Simulation summary

According to r2SCAN+U, triclinic Y$_{2}$NpPuO$_{8}$ (P-1) has an E_above_hull of 16 meV/atom and a theoretical density of 8.58 g/cc.